DFT results

r2SCAN predicts that Pt2CuSn in P4/mmm has a d_NN(Pt–Cu) of 2.79 Å and a d_NN(Pt–Sn) of 2.79 Å.

r2SCAN gives Ca2AgAu4Al3 in P-4m2 an enthalpy of formation of -0.59 eV atom⁻¹.

r²SCAN+rVV10 gives TaOF3 in Cmcm (temperature: 300 K) a frequency ω at which the normalized cumulative κ_L reaches 50% of 80 cm⁻¹ and a frequency ω at which the normalized cumulative κ_L reaches 90% of 280 cm⁻¹.

r2SCAN gives Ni in place of Ti at the interface of TiC(111) on 4H-SiC(0001) (3.05×10¹⁴ per cm²) (remark: a lone dopant may differ; an idealized interface; this method failed its lab check on Si and Ge) an E_seg (relative to bulk TiC) of -2.11 eV and a change in electron barrier height upon doping of -0.18 eV.

r²SCAN+U+rVV10 predicts that K3MnCl6 in P21/c has a net spin moment of 0.40 μB per atom.

r2SCAN predicts that Zn2SiO5 in Imm2 has a ρ of 3.65 g/cm^3, a signed distance to the hull of all other phases (positive above) of 115 meV atom⁻¹ and a cohesive energy of 4.60 eV atom⁻¹.

r²SCAN with HSE06 band edges predicts that Ca vacancy in Ca2Ta2O7 in C2/m has a PL band width W(300 K) for electron capture by the -1 state of 0.78 eV.

r2SCAN gives BaWF6 in Fm-3m (under uniaxial strain of -1% in the [001] direction) a ρ of 3.858 g/cm^3, an average nearest-neighbor distance of 2.035 Å, a minimum first-shell distance around Ba of 2.549 Å, a longest Ba–neighbour distance in the first coordination sphere of 2.595 Å and an average transverse strain of 0.083 %.

HISS gives MoFe3Si2 in P4/mmm (+1.6% strain along the [001] axis, no transverse cell relaxation) an electronic DOS in a window of about ±0.2 eV centered on the Fermi energy of 0.255 states/eV per atom.

r2SCAN predicts that SmRu2B2 in Fddd has an imaginary part of the interband dielectric function at 0.5 eV of 43, an imaginary part of the interband dielectric function at 0.75 eV of 26, an imaginary part of the interband dielectric function at 1 eV of 21, an imaginary part of the interband dielectric function at 1.25 eV of 22, an imaginary part of the interband dielectric function at 1.5 eV of 22 and an imaginary part of the interband dielectric function at 2 eV of 24.

MACE-MPA-0 (machine-learned potential) gives Sc2NiGa in P4/mmm a frequency of the lowest Γ-point optical mode (negative values denote imaginary frequencies) of 92.88 cm⁻¹.

r2SCAN gives Gd3Si5/Si (001) an interfacial energy σ of 1.15 J/m^2.

r2SCAN predicts that KSb(NO3)F3 in Pbca has an E_above_hull of 115 meV atom⁻¹, a cohesive energy of 3.86 eV atom⁻¹, a ρ of 3.33 g/cm^3 and a ΔH_f (incl. SOC) of -1.701 eV atom⁻¹. In experiments on KSb(NO3)F3 (Pbca), the density is 3.29 g/cm³ (orthorhombic).

r2SCAN gives interstitial Mn in HfO2 in Pca21 a binding energy of a single interstitial Mn atom of -5.10 eV, a volume change on inserting one Mn atom of 10.6 Å^3 and a Mn-induced change in net cell magnetic moment (one atom added) of 3 μ_B.

r²SCAN+rVV10 and r²SCAN gives Li2B2O4(OH)4 in P21/c a conduction-band Fröhlich electron–phonon coupling constant of 3.11, a polaronic binding energy of a conduction electron of 278 meV, an electron polaron effective mass of 2.8 m0 and an effective LO phonon energy ħω_LO of 85 meV.

PBEsol gives Al6NAs5 in R3 an average volume per atom of 20.1 A^3/atom.

HISS gives Co3Si in Pm-3m ((111) plane strained biaxially by +1.5%) a frequency of the lowest Γ-point optical mode (negative values denote imaginary frequencies) of 175.8 cm⁻¹.

r2SCAN gives MoSi in P213 a ratio of absorption cross-section to particle volume for a small sphere suspended in water at wavelengths of 400 to 700 nm of 10 μm²/μm³ and a ratio of absorption cross-section to particle volume for a small sphere suspended in water at wavelengths of 700 to 1350 nm of 7.3 μm²/μm³.

r2SCAN predicts that kesterite Cu2MgSnSe4 has a net spin moment of 0.00 μB per atom.

r2SCAN gives Ba2Mg3H10 in C2/m a stiffness coefficient c44 of 40.8 GPa, a stiffness coefficient c55 of 28.4 GPa, a stiffness coefficient c66 of 33.2 GPa, a stiffness coefficient c15 of -6.3 GPa, a stiffness coefficient c25 of 1.2 GPa and a stiffness coefficient c35 of 4.9 GPa.

PBEsol gives HfTiP in P4/nmm an average volume per atom of 15.6 A^3/atom.

r²SCAN+rVV10 predicts that KMgBi in P4/nmm has an electron effective mass in the ab plane of 0.10 m0 and an electron effective mass along the c axis of 0.12 m0.

r²SCAN+rVV10 predicts that SnSbSe3 in P21/m has a principal EFG component V_zz at the Sn site of 1.11 ×10²¹ V/m², a η_Q(Sn) of 0.50, a principal EFG component V_zz at the Sb site of -1.95 ×10²¹ V/m², a η_Q(Sb) of 0.86, a magnitude of C_Q(Sb) of 25.6 MHz and a highest-frequency Sb NQR line of 6.92 MHz.

r²SCAN with HSE06 band edges gives Tb on Sr's site in Sr2ZrO4 in Pbam (in the growth that favours it most) (remark: further charges may be stable) a midgap formation energy of -1.46 eV.